We ran HSE06+D3(BJ) on trigonal VWSe3Te (P3m1) and found that its unit cell volume (Z = 1) is 119.3 Å³.